Ta5Sb (Cmmm) by WC (remark: doubtful: it includes the strain energy of another functional's geometry) -> energy relative to the P2/m structure 4.06 meV/atom